TlPbI3 (R-3, no. 148); DFT (r2SCAN); heat of formation: -0.75 eV/atom
La3Si4 (Immm, no. 71); DFT (PBEsol); heat of formation: -0.78 eV/atom
NbWMo2 (Cmmm, no. 65); PET-OMAD-S (machine-learned potential); heat of formation: -0.04 eV/atom
Ta5B3N (Cmcm); DFT (r2SCAN); heat of formation: -0.84 eV/atom
ordered Hf0.5Ti0.5C (P4/nmm, no. 129); DFT (PBEsol); heat of formation: -0.91 eV/atom
Ba2YIrO6 (Fm-3m); DFT (r2SCAN); heat of formation: -2.63 eV/atom
LiMgH3 (R-3, no. 148); DFT (r2SCAN); heat of formation: -0.33 eV/atom
SrB2C6 (Fmm2, no. 42); DFT (r2SCAN); heat of formation: -0.23 eV/atom
RbSO2F (Cm); DFT (r2SCAN); heat of formation: -1.89 eV/atom
HfMoCP (P3m1, no. 156); DFT (r2SCAN); heat of formation: -0.53 eV/atom
KOCN (Pbcm, no. 57); DFT (r2SCAN); heat of formation: -1.08 eV/atom
YZrTaO6 (Pc, no. 7), treated as non-magnetic; DFT (r2SCAN); heat of formation: -3.57 eV/atom
TiSiN (I4_1md, no. 109); PW91 (remark: doubtful: it includes the strain energy of another functional's geometry); heat of formation: -0.50 eV/atom
RbMg2InCl6 (Fm-3m, no. 225); HSE06+D3; heat of formation: -1.94 eV/atom
YAg2Si2 (I4/mmm); DFT (r2SCAN); heat of formation: -0.42 eV/atom
CuAlSnSe4 (P222, no. 16); HSEsol; heat of formation: -0.62 eV/atom
Zr3Pd3Bi4 (I-43d, no. 220); r2SCAN+rVV10; heat of formation: -0.51 eV/atom
Ba2AuBi (I4/mmm, no. 139); r2SCAN+rVV10; heat of formation: -1.00 eV/atom
K2VSe3 (Cmc2_1, no. 36); DFT (PBE); heat of formation: -1.00 eV/atom
WCu (P4/nmm); PET-OMAD-S (machine-learned potential); heat of formation: 0.30 eV/atom
La2In3Sn3 (Pmmm); DFT (PBE); heat of formation: -0.55 eV/atom
LiIr2Zn (P-3m1, no. 164); DFT (r2SCAN); heat of formation: -0.19 eV/atom
Li3Mg2TaO6 (C2/c, no. 15), treated as non-magnetic; DFT (r2SCAN); heat of formation: -2.81 eV/atom
Sc2GaN3 (I4/mmm, no. 139); DFT (PBEsol); heat of formation: -1.40 eV/atom